Compound & Symmetry & Theory & Density [g/cm³] & Energy above competing phases [meV/atom] & Cohesive energy [eV/atom] \\
\hline
Cs2KLiBr4 & P42/mcm & r²SCAN+rVV10 & 3.55 & 82 & 3.13 \\